First-principles data

At the r2SCAN+rVV10 level, cubic SrZrO3 (100) on a c-BN (100) substrate shows a separation work of 2.95 J m⁻², a shortest distance across the interface of 1.39 Å and a dipole-induced potential shift at the interface of -1.88 eV.
At the r2SCAN+rVV10 level, a Cr (110) coating on C-terminated ζ-Fe2N-type W2C (110) shows an ideal work of separation (W_sep) of 3.73 J m⁻², a work of adhesion (capped at twice the metal surface energy) of 3.73 J m⁻² and a metal–substrate distance of 1.50 Å.
According to r2SCAN+rVV10, Pb2ZrTiO6 (110) [perovskite (100)] on a ZnSnAs2 (100) substrate has a separation work of 1.15 J m⁻², a shortest distance across the interface of 1.98 Å and a dipole-induced potential shift at the interface of -0.81 eV.
According to r2SCAN+rVV10, MgS (100) on an AlP (100) substrate has a separation work of 0.67 J m⁻², a shortest distance across the interface of 2.31 Å and a dipole-induced potential shift at the interface of -1.42 eV.
According to r2SCAN+rVV10, Fm-3m NiO(100) on F-43m GaSb(100) has a separation work of 1.08 J m⁻², a shortest distance across the interface of 1.94 Å and a dipole-induced potential shift at the interface of -0.66 eV.
According to r2SCAN+rVV10, KCl (100) on a FeSi (100) substrate has a separation work of 0.818 J m⁻², a shortest distance across the interface of 2.42 Å and a dipole-induced potential shift at the interface of -2.06 eV.
According to r2SCAN+rVV10, an Au (001) coating on Fe2P-type Pd2Si (10−11) has an ideal work of separation (W_sep) of 2.37 J m⁻², a work of adhesion (capped at twice the metal surface energy) of 2.37 J m⁻², an angle of contact of 46 ° and a metal–substrate distance of 1.68 Å.
According to r2SCAN+rVV10, Pm-3m ThRh3(111) on P-6m2 MoC(11-20) has a separation work of 4.86 J m⁻², a shortest distance across the interface of 2.17 Å and a work function difference (film minus the substrate) of -0.405 eV.
At the r2SCAN+rVV10 level, Mg (0001) on a TbAs (100) substrate shows a separation work of 0.933 J m⁻², a shortest distance across the interface of 2.65 Å and a work function difference (film minus the substrate) of -0.106 eV.
At the r2SCAN+rVV10 level, TiIr3 (110) on a Cu (111) substrate, lattice match 4 shows a separation work of 3.80 J m⁻², a shortest distance across the interface of 2.39 Å and a work function difference (film minus the substrate) of -0.0989 eV.
According to r2SCAN+rVV10, PtCoO2 (01-12) on an Ag2SiS3 (001) substrate (remark: this method failed a lab check: work of separation) has a separation work of 0.71 J m⁻².
According to r2SCAN+rVV10, TiSi2 (010) [Cmcm] on a Sb2TeSe2 (0001) substrate (remark: this method failed a lab check: work of separation) has a separation work of 1.34 J m⁻².
According to r2SCAN+rVV10, GeS (001) on a cubic CdS (110) substrate has a separation work of 0.29 J m⁻², a shortest distance across the interface of 2.60 Å and a dipole-induced potential shift at the interface of -0.08 eV.
At the r2SCAN+rVV10 level, TiGa3 (112) on a MoSi2 (001) substrate shows a separation work of 2.75 J m⁻², a shortest distance across the interface of 2.41 Å and a work function difference (film minus the substrate) of -0.323 eV.
According to r2SCAN+rVV10, an Al (111) coating on olivine-type BeAl2O4 (100) (remark: this method failed a lab check: a work of adhesion's change between two substrates) has an ideal work of separation (W_sep) of 1.35 J m⁻², a work of adhesion (capped at twice the metal surface energy) of 1.35 J m⁻² and an angle of contact of 72 °.
According to r2SCAN+rVV10, Ir3Ge7 (100) on a Bi2OS2 (001) substrate (remark: this method failed a lab check: work of separation) has a separation work of 0.70 J m⁻².